DFT results

SrSb$_{2}$S$_{4}$ (Cc), Sb-121 Mossbauer data | r²SCAN+rVV10 | mean IS (vs. InSb) -6.35 mm/s
CaTiSb3 (Pbcm), 121Sb Mössbauer spectrum | r²SCAN+rVV10 | mean IS (vs. InSb) -0.37 mm/s
NiSb$_{3}$(PO$_{4}$)$_{6}$ (R3), Sb-121 Mossbauer data | r2SCAN | mean IS (vs. InSb) 10.03 mm/s
CdBiSb (P1), Sb-121 Mossbauer data | r²SCAN+rVV10 | mean IS (vs. InSb) -1.90 mm/s